Calculated properties

r2SCAN predicts that Na2HfBr6 (space group C2/m) has a static permittivity of 7.4.

r2SCAN predicts that AcAgO2 (space group P6_3/mmc) has an electron mass (in the ab plane) of 0.71 m_e and an electron mass (along c) of 0.58 m_e.

vdW-DF-C09 predicts that MgLaCo2P2 (space group P-3m1) has a density of states within about 0.2 eV of the Fermi level of 0.617 states/eV per atom.

r2SCAN+U gives Rb2UBr6 (space group P21/c) a shear modulus of 2.7 GPa, a Young's modulus of 7.2 GPa, a Poisson ratio of 0.33, a density of 4.22 g/cm³, a hydrostatic bulk modulus of 6.1 GPa and a universal anisotropy index of 3.7.